| Crystal | Space group | Functional | Vibrational Helmholtz free energy at 50 K [meV per atom] | Vibrational Helmholtz free energy at 100 K [meV per atom] | Vibrational Helmholtz free energy at 200 K [meV per atom] | Vibrational Helmholtz free energy at 298 K [meV per atom] | Vibrational Helmholtz free energy at 600 K [meV per atom] | Vibrational Helmholtz free energy at 1000 K [meV per atom] |
|---|---|---|---|---|---|---|---|---|
| monoclinic MnP2S6 | C2 | r²SCAN+rVV10 | 52 | 49 | 37 | 16 | -88 | -283 |
| rhombohedral La2(C3H2O6)3·6H2O | R32 | r²SCAN+rVV10 | 176 | 175 | 168 | 157 | 98 | -21 |